{"compound": "In3AlP3As", "space_group": "Pmm2", "method": "PBEsol+D3", "formation energy [eV/atom]": -0.28}
{"compound": "SrPdAuAsSb", "space_group": "P4/nmm", "method": "r2SCAN+SOC", "formation energy [eV/atom]": -0.71}